DFT results

| Formula | Space group | Method | Result |
|---|---|---|---|
| tetragonal SrTeBr | No. 129 | r2SCAN+rVV10 | volume of the conventional unit cell (6 atoms) 190.2 Å³ |
| triclinic RbBa2Nb3O10 | No. 1 | DFT (PBEsol) | volume of the conventional unit cell 229.8 Å³; number of atoms in the cell 16; volume per atom 14.36 Å³ |
| triclinic LiMg3InTe5 | No. 1 | r2SCAN+rVV10 | volume of the conventional unit cell (Z = 1) 331.3 Å³; volume per atom 33.13 Å³ |
| monoclinic Ni2Cu3 | No. 12 | PET-OMat-S (machine-learned potential) | volume of the conventional unit cell 112.9 Å³; number of atoms in the cell 10 |